Calculated properties

With DFT-r2SCAN, we obtain for Heusler Ni2ZrIn a unscreened plasma energy of free electrons of 4.21 eV, a lowest plasmon of 13.94 eV, a sunlight absorbed by an opaque piece of 48 %, a daylight through a 10 nm film of 34 % and a mean interband ε2 from 800 to 2500 nm of 27. Calculations on Sr2Ag12Al5 (#166) with DFT-r2SCAN yield a unscreened plasma energy of free electrons of 4.08 eV, a least unscreened plasma energy over polarisations of 3.95 eV, a lowest plasmon of 8.58 eV, a plasmonic quality −ε1/ε2 at 633 nm of 1.3, a sunlight absorbed by an opaque piece of 26 % and a daylight through a 10 nm film of 32 %. Calculations on SrCa2Au2 (#127) with DFT-r2SCAN yield a unscreened plasma energy of free electrons of 3.33 eV, a least unscreened plasma energy over polarisations of 2.94 eV, a lowest plasmon of 3.79 eV, a width of clear window above plasmon of 0.00 eV, a plasmonic quality −ε1/ε2 at 633 nm of 1.2 and a sunlight absorbed by an opaque piece of 34 %. Calculations on Nb4C3As (#194) with DFT-r2SCAN yield a unscreened plasma energy of free electrons of 3.60 eV, a least unscreened plasma energy over polarisations of 3.51 eV, a lowest plasmon of 22.41 eV, a plasmonic quality −ε1/ε2 at 633 nm of 0.20, a sunlight absorbed by an opaque piece of 39 % and a daylight through a 10 nm film of 16 %. Calculations on Mg4Ag2Zn3 (P-3m1) with DFT-r2SCAN yield a unscreened plasma energy of free electrons of 7.14 eV, a least unscreened plasma energy over polarisations of 6.27 eV, a lowest plasmon of 10.71 eV, a plasmonic quality −ε1/ε2 at 633 nm of 1.0, a sunlight absorbed by an opaque piece of 20 % and a daylight through a 10 nm film of 14 %. With DFT-r2SCAN, we obtain for Y2MgCBi (P4/mmm) a unscreened plasma energy of free electrons of 3.56 eV, a least unscreened plasma energy over polarisations of 3.39 eV, a lowest plasmon of 11.95 eV, a sunlight absorbed by an opaque piece of 57 %, a daylight through a 10 nm film of 34 % and a width of hyperbolic range of 0.00 eV. Calculations on Cu5Sb2 (#72) with DFT-r2SCAN yield a unscreened plasma energy of free electrons of 5.03 eV, a least unscreened plasma energy over polarisations of 4.90 eV, a lowest plasmon of 14.88 eV, a sunlight absorbed by an opaque piece of 36 %, a daylight through a 10 nm film of 16 % and a width of hyperbolic range of 0.00 eV. With DFT-r2SCAN, we obtain for Mg6RhPd2 (#164) a unscreened plasma energy of free electrons of 5.57 eV, a least unscreened plasma energy over polarisations of 5.22 eV, a lowest plasmon of 12.76 eV, a plasmonic quality −ε1/ε2 at 633 nm of 0.66, a sunlight absorbed by an opaque piece of 29 % and a daylight through a 10 nm film of 32 %. With DFT-r2SCAN, we obtain for Pd3Au2In3 (#193) a unscreened plasma energy of free electrons of 5.31 eV, a least unscreened plasma energy over polarisations of 5.13 eV, a lowest plasmon of 10.65 eV, a plasmonic quality −ε1/ε2 at 633 nm of 0.93, a sunlight absorbed by an opaque piece of 29 % and a daylight through a 10 nm film of 37 %. With DFT-r2SCAN, we obtain for MgGa (I41/a) a unscreened plasma energy of free electrons of 4.98 eV, a least unscreened plasma energy over polarisations of 4.02 eV, a lowest plasmon of 13.37 eV, a plasmonic quality −ε1/ε2 at 633 nm of 0.32, a sunlight absorbed by an opaque piece of 28 % and a daylight through a 10 nm film of 9 %. Calculations on ScZrIrAg (#216) with DFT-r2SCAN yield a unscreened plasma energy of free electrons of 3.88 eV, a lowest plasmon of 12.86 eV, a plasmonic quality −ε1/ε2 at 633 nm of 0.04, a sunlight absorbed by an opaque piece of 45 %, a daylight through a 10 nm film of 40 % and a mean interband ε2 from 800 to 2500 nm of 35. With DFT-r2SCAN, we obtain for Ir3Zn8 (#12) a unscreened plasma energy of free electrons of 4.47 eV, a least unscreened plasma energy over polarisations of 3.95 eV, a lowest plasmon of 15.39 eV, a sunlight absorbed by an opaque piece of 47 %, a daylight through a 10 nm film of 28 % and a width of hyperbolic range of 0.00 eV. With DFT-r2SCAN, we obtain for MgIrGa (#24) a unscreened plasma energy of free electrons of 3.90 eV, a least unscreened plasma energy over polarisations of 2.98 eV, a lowest plasmon of 17.55 eV, a plasmonic quality −ε1/ε2 at 633 nm of 0.38, a sunlight absorbed by an opaque piece of 40 % and a daylight through a 10 nm film of 36 %. With DFT-r2SCAN, we obtain for La6Mg5Zn (Cmmm) a unscreened plasma energy of free electrons of 2.87 eV, a least unscreened plasma energy over polarisations of 2.67 eV, a lowest plasmon of 4.85 eV, a width of clear window above plasmon of 0.00 eV, a plasmonic quality −ε1/ε2 at 633 nm of 0.44 and a sunlight absorbed by an opaque piece of 39 %. With DFT-r2SCAN, we obtain for BaInSn3 (Cmcm) a unscreened plasma energy of free electrons of 5.04 eV, a least unscreened plasma energy over polarisations of 1.50 eV, a lowest plasmon of 10.99 eV, a sunlight absorbed by an opaque piece of 37 %, a daylight through a 10 nm film of 19 % and a width of hyperbolic range of 0.62 eV. Calculations on ScHfPdAu (#216) with DFT-r2SCAN yield a unscreened plasma energy of free electrons of 5.64 eV, a lowest plasmon of 12.40 eV, a plasmonic quality −ε1/ε2 at 633 nm of 0.72, a sunlight absorbed by an opaque piece of 39 %, a daylight through a 10 nm film of 56 % and a mean interband ε2 from 800 to 2500 nm of 21. Calculations on TaCrIr2 (#123) with DFT-r2SCAN yield a unscreened plasma energy of free electrons of 4.19 eV, a lowest plasmon of 14.56 eV, a sunlight absorbed by an opaque piece of 43 %, a daylight through a 10 nm film of 12 % and a mean interband ε2 from 800 to 2500 nm of 30. With DFT-r2SCAN, we obtain for MgSi (#63) a unscreened plasma energy of free electrons of 5.78 eV, a least unscreened plasma energy over polarisations of 5.13 eV, a lowest plasmon of 15.05 eV, a sunlight absorbed by an opaque piece of 45 %, a daylight through a 10 nm film of 34 % and a width of hyperbolic range of 0.00 eV. With DFT-r2SCAN, we obtain for NbRuPt2 (#123) a unscreened plasma energy of free electrons of 4.83 eV, a least unscreened plasma energy over polarisations of 4.39 eV, a lowest plasmon of 13.12 eV, a sunlight absorbed by an opaque piece of 36 %, a daylight through a 10 nm film of 9 % and a width of hyperbolic range of 0.00 eV. Calculations on IrIn4S (#74) with DFT-r2SCAN yield a unscreened plasma energy of free electrons of 3.39 eV, a least unscreened plasma energy over polarisations of 3.32 eV, a lowest plasmon of 13.24 eV, a sunlight absorbed by an opaque piece of 54 %, a daylight through a 10 nm film of 28 % and a width of hyperbolic range of 0.00 eV. Calculations on PdGaGe (#216) with DFT-r2SCAN yield a unscreened plasma energy of free electrons of 7.35 eV, a lowest plasmon of 14.62 eV, a sunlight absorbed by an opaque piece of 33 %, a daylight through a 10 nm film of 18 % and a mean interband ε2 from 800 to 2500 nm of 15. With DFT-r2SCAN, we obtain for Sc4NSe2S (#10) a unscreened plasma energy of free electrons of 2.96 eV, a least unscreened plasma energy over polarisations of 1.88 eV, a lowest plasmon of 19.15 eV, a sunlight absorbed by an opaque piece of 57 %, a daylight through a 10 nm film of 54 % and a width of hyperbolic range of 0.00 eV. With DFT-r2SCAN, we obtain for Zr2Ni3 (#43) a unscreened plasma energy of free electrons of 2.31 eV, a least unscreened plasma energy over polarisations of 1.93 eV, a lowest plasmon of 15.29 eV, a sunlight absorbed by an opaque piece of 39 %, a daylight through a 10 nm film of 17 % and a width of hyperbolic range of 0.00 eV. Calculations on CaY2Se3 (#164) with DFT-r2SCAN yield a unscreened plasma energy of free electrons of 3.13 eV, a least unscreened plasma energy over polarisations of 1.34 eV, a lowest plasmon of 2.30 eV, a width of clear window above plasmon of 0.00 eV, a plasmonic quality −ε1/ε2 at 633 nm of 1.2 and a sunlight absorbed by an opaque piece of 46 %. Calculations on Zr6RhGe2 (P-62m) with DFT-r2SCAN yield a unscreened plasma energy of free electrons of 3.23 eV, a least unscreened plasma energy over polarisations of 2.51 eV, a lowest plasmon of 17.07 eV, a plasmonic quality −ε1/ε2 at 633 nm of 0.03, a sunlight absorbed by an opaque piece of 42 % and a daylight through a 10 nm film of 23 %. Calculations on CaAgAu2 (#123) with DFT-r2SCAN yield a unscreened plasma energy of free electrons of 5.92 eV, a least unscreened plasma energy over polarisations of 5.73 eV, a lowest plasmon of 9.75 eV, a plasmonic quality −ε1/ε2 at 633 nm of 1.0, a sunlight absorbed by an opaque piece of 33 % and a daylight through a 10 nm film of 40 %. With DFT-r2SCAN, we obtain for TmCuSb2 (P4/nmm) a unscreened plasma energy of free electrons of 5.12 eV, a least unscreened plasma energy over polarisations of 2.48 eV, a lowest plasmon of 15.55 eV, a sunlight absorbed by an opaque piece of 45 %, a daylight through a 10 nm film of 26 % and a width of hyperbolic range of 0.00 eV. With DFT-r2SCAN, we obtain for NbVCrRu (#99) a unscreened plasma energy of free electrons of 4.22 eV, a least unscreened plasma energy over polarisations of 3.69 eV, a lowest plasmon of 10.87 eV, a sunlight absorbed by an opaque piece of 38 %, a daylight through a 10 nm film of 12 % and a width of hyperbolic range of 0.00 eV. With DFT-r2SCAN, we obtain for ZnGa4Al15 (#123) a unscreened plasma energy of free electrons of 11.02 eV, a least unscreened plasma energy over polarisations of 10.68 eV, a lowest plasmon of 15.30 eV, a plasmonic quality −ε1/ε2 at 633 nm of 1.9, a sunlight absorbed by an opaque piece of 9 % and a daylight through a 10 nm film of 7 %. Calculations on Pt2GaBi (P21/m) with DFT-r2SCAN yield a unscreened plasma energy of free electrons of 5.45 eV, a least unscreened plasma energy over polarisations of 4.42 eV, a lowest plasmon of 13.14 eV, a plasmonic quality −ε1/ε2 at 633 nm of 0.55, a sunlight absorbed by an opaque piece of 34 % and a daylight through a 10 nm film of 25 %. Calculations on Ba3Pt2Au4 (#12) with DFT-r2SCAN yield a unscreened plasma energy of free electrons of 3.74 eV, a least unscreened plasma energy over polarisations of 2.37 eV, a lowest plasmon of 20.53 eV, a sunlight absorbed by an opaque piece of 59 %, a daylight through a 10 nm film of 39 % and a width of hyperbolic range of 0.00 eV. Calculations on Mg6IrIn2 (#189) with DFT-r2SCAN yield a unscreened plasma energy of free electrons of 5.07 eV, a least unscreened plasma energy over polarisations of 4.89 eV, a lowest plasmon of 11.74 eV, a plasmonic quality −ε1/ε2 at 633 nm of 0.61, a sunlight absorbed by an opaque piece of 29 % and a daylight through a 10 nm film of 20 %.